Sr2Ca2AsBiO (I4mm, no. 107); HSE06 hybrid DFT; cell volume V: 376.0 Å³; number of atoms in the cell: 14; volume per atom: 26.85 Å³